According to HSE06, tetragonal NaCu₂VS₄ in P4̄2m has a theoretical direct gap Eg^dir of 2.18 eV. At the HSEsol level, cubic MgAgAs in F4̄3m shows a theoretical direct gap Eg^dir of 0.13 eV, a ρ of 5.67 g/cc and a decomposition energy ΔEd (compound minus competing phases) of 12 meV per atom. According to r2SCAN+U, trigonal Ba₃Gd₂WO₉ in P3̄m1 has a theoretical direct gap Eg^dir of 2.66 eV. At the r2SCAN+rVV10 level, orthorhombic CaH₂B₂O₅ in Pmn2₁ shows a theoretical direct gap Eg^dir of 5.64 eV. According to PBE, monoclinic Cs₃Fe₃O₄(SeO₃)₂ in C2 has a theoretical direct gap Eg^dir of 1.08 eV. At the HSE06 level, orthorhombic Cs₂NaAlP₂ in Ibam shows a theoretical direct gap Eg^dir of 2.52 eV. According to HSE06, tetragonal CsInTe₂ in I4/mcm has a theoretical direct gap Eg^dir of 2.43 eV. At the HSE06 level, rhombohedral NaPN₂ in R3̄m shows a theoretical direct gap Eg^dir of 5.55 eV. According to HSE06, IrAsI in P-3m1 has a theoretical direct gap Eg^dir of 1.82 eV. At the HSE06 level, LuTeBr in P4/mmm shows a theoretical direct gap Eg^dir of 1.35 eV. At the r2SCAN level, orthorhombic ordered K₀.₅Na₀.₅C in Pnma shows a theoretical direct gap Eg^dir of 4.58 eV. At the HSE06 level, monoclinic FePS in P2₁/c shows a theoretical direct gap Eg^dir of 1.67 eV.